crystal & space group & method & result \\
\hline
Cd2MgS2Se & P3m1 & DFT (PBE) & volume of the unit cell 157.6 Å³; number of atoms in the cell 6 \\
CCsO4Pb & Cm & r²SCAN+rVV10 & unit cell volume (Z = 4) 506.2 Å³ \\
Ag12Al5Zn & P-62m & DFT (r2SCAN) & cell volume 294.8 Å³; number of formula units Z 1 \\
O8Ti2VW & Cm & PET-OMat-S (machine-learned potential) & conventional cell volume (Z = 2) 309.4 Å³ \\
CGeSi2 & R3m & DFT (PBE) & unit-cell volume (hexagonal axes) 186.0 Å³; number of atoms in the cell 12; volume per atom 15.50 Å³ \\
Ba2CoNbO6 & I4/mmm & DFT (r2SCAN) & unit cell volume (20 atoms) 267.0 Å³ \\
LiMgNaS2 & P3m1 & MS1 & unit-cell volume (Z = 1) 97.49 Å³ \\
Ca2Pb3Sb3 & P-4m2 & PET-OMat-S (machine-learned potential) & cell volume 235.5 Å³; number of atoms in the cell 8 \\
AgSbSr & P-6m2 & PBEsol+D3(BJ) & unit cell volume 234.4 Å³; number of atoms in the cell 9 \\
elpasolite Br6Cs2LuNa & Fm-3m & DFT (r2SCAN) & volume of the unit cell (Z = 4) 1424 Å³ \\
LiFe2Al & I4/mmm & DFT (r2SCAN) & cell volume V (Z = 2) 99.28 Å³; volume per atom 12.41 Å³ \\
MnAu2Ga & Fm-3m & DFT (LDA) & unit cell volume (Z = 4) 243.9 Å³ \\